{"formula": "FeIr4Al5", "sg": "P4/mmm", "xc": "r2SCAN", "magnetic moment per atom [μB per atom]": 0.00}
{"formula": "In₂Ir₄Sb₃Ta₃", "sg": "P4̄3m, No. 215", "xc": "r2SCAN+rVV10", "magnetic moment per atom [μB per atom]": 0.00}